Simulation summary

1. YScGa2N4 in P4/mmm, on the lattice of YScIn2N4: r²SCAN N(E) within ~0.2 eV of EF 0.111 states/eV per atom
2. orthorhombic Ni5Al in Pmmn, (010) slab, t_film = 11.1 Å: r²SCAN N(E) within ~0.2 eV of EF 0.892 states/eV per atom, spin polarization near EF -52.15 %, largest atomic spin magnetic moment 0.618 μB
3. monoclinic NbMoCr3C2 in Cm, uniaxial [001] strain of +2%, laterally clamped: GGA-PBEsol (remark: doubtful: the average over energy may be far from the value at the Fermi level itself, and can even change the other way) N(E) within ~0.2 eV of EF 0.682 states/eV per atom
4. Ta4MnCo in I422: r²SCAN N(E) within ~0.2 eV of EF 0.956 states/eV per atom
5. orthorhombic TiNb2TaSi4 in Pmm2: GGA-PBEsol (remark: doubtful) N(E) within ~0.2 eV of EF 0.436 states/eV per atom
6. Pt2Pd2Sn, (100) surface slab, thickness ≈ 9 Å, indexed as {100} in the underlying tetragonal cell, Co substituted for the outermost Pd: vdW-DF-C09 N(E) within ~0.2 eV of EF 1.069 states/eV per atom, spin polarization near EF -54.91 %, largest atomic spin magnetic moment 1.941 μB
7. tetragonal Nb2TiMo in P4/mmm, uniaxial [001] strain of +1%, laterally clamped: r²SCAN N(E) within ~0.2 eV of EF 1.269 states/eV per atom, average vF 3.959 10⁵ m/s, E_strain 0.655 meV atom⁻¹, σ (uniaxial, tension positive) 2.283 GPa
8. MnP-type VS, (110) slab, t_film = 4.1 Å: r²SCAN N(E) within ~0.2 eV of EF 0.511 states/eV per atom
9. tetragonal Mg2Zr2PdPtIn2 in P-4m2: GGA-PBEsol N(E) within ~0.2 eV of EF 0.369 states/eV per atom
10. Mo2SiP in P4mm: rVV10 N(E) within ~0.2 eV of EF 0.387 states/eV per atom, average vF 4.981 10⁵ m/s
11. trigonal ZrMo2SiC4 in P3m1: HSE N(E) within ~0.2 eV of EF 0.243 states/eV per atom, Voigt–Reuss–Hill shear modulus 80.89 GPa, Hill-averaged Young's modulus 214.9 GPa, single-crystal elastic constant C11 365.2 GPa, single-crystal elastic constant C12 213.7 GPa, single-crystal elastic constant C13 106.8 GPa
12. MnMo7 in P4/mmm: GGA-PBEsol N(E) within ~0.2 eV of EF 0.854 states/eV per atom, spin polarization near EF 32.07 %, largest atomic spin magnetic moment 1.759 μB
13. hexagonal Hf2GaB6 in P6/mmm: LDA+SOC N(E) within ~0.2 eV of EF 0.186 states/eV per atom
14. Co4NiCu3 in R-3m, at 7.5 GPa: LDA N(E) within ~0.2 eV of EF 1.119 states/eV per atom, spin polarization near EF -68.65 %, largest atomic spin magnetic moment 1.493 μB
15. LaIr2Sn2 in I4/mmm, on the lattice of LaIr2Ga2: SOGGA N(E) within ~0.2 eV of EF 0.504 states/eV per atom
16. hexagonal MgIn2 in P-62m, (10-10) slab, t_film = 19.4 Å: SG4 N(E) within ~0.2 eV of EF 0.509 states/eV per atom
17. hexagonal RuB in P6_3/mmc, (10-10) slab, t_film = 4.9 Å: GGA-PBEsol N(E) within ~0.2 eV of EF 0.603 states/eV per atom
18. Zr2InN in P63/mmc, +1.6% biaxial strain in the (0001) plane, other dimensions held: r2SCAN+rVV10 N(E) within ~0.2 eV of EF 0.419 states/eV per atom, E_strain 8.689 meV atom⁻¹, mean biaxial stress (tension positive) 4.924 GPa
19. monoclinic SrNi3ZnAl in P2/m: r²SCAN N(E) within ~0.2 eV of EF 0.548 states/eV per atom, free-carrier plasma energy averaged over all directions 4.322 eV, orientationally averaged ρλ figure of merit 12.88 10⁻¹⁶ Ω m²
20. rhombohedral Al in R-3m, pressure: 5 GPa: r²SCAN N(E) within ~0.2 eV of EF 0.364 states/eV per atom, average vF 13.31 10⁵ m/s, enthalpy referenced to the body-centred cubic phase -94.69 meV atom⁻¹
21. MoPt2-type CrNi2: GGA-PBEsol N(E) within ~0.2 eV of EF 0.940 states/eV per atom, average vF 2.814 10⁵ m/s, Voigt–Reuss–Hill shear modulus 125.3 GPa, Hill-averaged Young's modulus 323.7 GPa, polycrystalline Poisson's ratio ν (Hill average) 0.292, polycrystalline longitudinal elastic wave velocity vl 6.900 km s⁻¹
22. tetragonal CaZr4N5 in I4/m: r2SCAN+rVV10 N(E) within ~0.2 eV of EF 0.250 states/eV per atom
23. tetragonal HfRuIr6 in P4/mmm: SCAN N(E) within ~0.2 eV of EF 0.694 states/eV per atom
24. NbZr2 in P6/mmm: r²SCAN N(E) within ~0.2 eV of EF 1.213 states/eV per atom, average vF 3.349 10⁵ m/s